DFT results

With DFT (r2SCAN), we obtain for a (100)-oriented antiperovskite Ti3InN surface (remark: on the Ti2N side of (100), nearest to Ti) a r2SCAN activation energy for dissociation of adsorbed H2O of 0.31 eV and a r²SCAN transition state energy for dissociative chemisorption of H2O of -0.342 eV.